DFT results

crystal, functional, result
film of hexagonal Mg(0001) on hexagonal NdGa2(10-11), r²SCAN+rVV10, separation work 1.63 J/m2; shortest nearest-neighbor distance across the interface 2.71 Å; contact potential -0.0525 eV
film of rhombohedral SrZrN2(10-14) on scheelite-type CaWO4(112), r²SCAN+rVV10, separation work 1.06 J/m2; shortest nearest-neighbor distance across the interface 2.37 Å